Calculations on Ba<sub>3</sub>CdO<sub>6</sub>Pt (R-3c) with r²SCAN yield a V<sub>zz</sub> at the Ba nucleus of 9.84 ×10²¹ V/m², an EFG asymmetry parameter η at the Ba site of 0.86, a size of the Ba NMR quadrupolar coupling C<sub>Q</sub> of 56.2 MHz, a highest nuclear quadrupole resonance frequency of barium of 31.4 MHz, a V<sub>zz</sub> at the Cd nucleus of -10.2 ×10²¹ V/m² and an EFG asymmetry parameter η at the Cd site of 0.00.

Calculations on the 151Eu Mössbauer spectrum of EuB2H6 (C2/m) with r²SCAN yield an isomeric shift of Eu referred to EuF<sub>3</sub> of -14.5 mm/s, a quadrupolar coupling constant at the Eu nucleus of 9.68 mm/s, a V<sub>zz</sub> at the Eu nucleus of 7.70 ×10²¹ V/m² and an EFG asymmetry parameter η at the Eu site of 0.11.

With r²SCAN+rVV10, we obtain for F<sub>4</sub>S(001) surface (Fdd2) a surface energy γ of 0.12 J/m^2.

With PET-MAD-S 1.6 (machine-learned potential), we obtain for Ag<sub>5</sub>Li<sub>3</sub> (P4/mmm) ((110) in-plane biaxial strain of +1%) an average volume per atom of 17.9 Å3/atom.

Calculations on NiY<sub>2</sub>Zn (P4/mmm) with r²SCAN yield a calculated band gap of 0.00 eV.

With r²SCAN+rVV10, we obtain for K<sub>3</sub>Pu<sub>2</sub>Te<sub>6</sub>Y (C2/m) a n(Te 5s) per atom summed over filled states of 1.7, a normalized first moment of the occupied Te 5s projected density of states about the VBM of -10.19 eV, a n(Te 5p) per atom summed over filled states of 4.7 and a normalized first moment of the occupied Te 5p projected density of states about the VBM of -1.79 eV.

With r²SCAN, we obtain for Co4NiIr3 (C2/m) a calculated E<sub>g</sub>^SOC of 0.00 eV.

With HSE06, we obtain for AsSbTe<sub>3</sub> (Pnma) a calculated minimum direct band gap of 0.83 eV, a calculated E<sub>g</sub>^SOC of 0.57 eV and a calculated smallest same-k valence-to-conduction gap with SOC of 0.63 eV.

With r²SCAN, we obtain for AlMnSi (I4mm) a n (E ⊥ c) of 4.341 and a n<sub>c</sub> of 4.407.

Calculations on KBaSb (P-62m) with PET-OMat-S (machine-learned potential) yield a compression modulus of 22 GPa.

Calculations on TiWMoO8 (P21) with HSE06, on the structure from r²SCAN+rVV10 yield an ion-clamped dielectric constant from the HSE06 hybrid functional of 5.43.

Calculations on ordered Sc<sub>0.5</sub>In<sub>0.5</sub>N (R-3m) with LDA yield a Debye temperature (elastic) of 637.0 K.